GaAl2N2As [P3m1, no. 156] by PET-OMat-S (machine-learned potential) → conventional cell volume (Z = 1) 84.88 Å³
AuGeAs2 [C2/m] by PET-OMAD-S (machine-learned potential) → unit cell volume 156.6 Å³, number of formula units Z 2
Cs2Hg6S7 [P4_2nm, no. 102] by revPBE+D3 → unit cell volume 824.4 Å³, number of atoms in the cell 30
InSe [I4/mmm, no. 139] by PET-OMat-S (machine-learned potential) → unit cell volume (8 atoms) 205.2 Å³
In4P3As [Amm2, no. 38] by GFN1-xTB (tight binding) → cell volume V 430.7 Å³, number of formula units Z 2, volume per atom 26.92 Å³
Nb2WCN2 [Pm, no. 6] by TM → conventional cell volume 64.47 Å³, number of formula units Z 1
NdFeC2 [Cc, no. 9] by DFT (r2SCAN) → cell volume (Z = 4) 213.1 Å³
CrSO4 [C2/c, no. 15] by r2SCAN+U → conventional cell volume (Z = 4) 299.3 Å³
Ti3RuCoCu [P4mm, no. 99] by DFT (r2SCAN) → unit cell volume (6 atoms) 83.18 Å³
ScSbO4 [P2/c, no. 13] by DFT (r2SCAN) → cell volume (Z = 2) 140.2 Å³
K6Hf2TiTe6Cl3 [P-31m, no. 162] by r2SCAN+rVV10 → cell volume V 546.8 Å³, number of formula units Z 1
CSi5N8 [I-4] by PET-OMat-S+D3(BJ) (machine-learned potential) → unit cell volume (Z = 2) 249.4 Å³
Ba3Pb5S8 [Pmm2, no. 25] by r2SCAN+rVV10 → cell volume V (Z = 1) 460.5 Å³
Ni2O [Pn-3m, no. 224] by r2SCAN+U → conventional cell volume 70.80 Å³, number of atoms in the cell 6
Mn3Ag2 [I4/mmm] by DFT (r2SCAN) → volume of the unit cell 162.6 Å³, number of formula units Z 2, volume per atom 16.26 Å³
ilmenite-type LiAsO3 by MACE-MPA-0 (machine-learned potential) → unit-cell volume (hexagonal axes) 303.5 Å³, number of formula units Z 6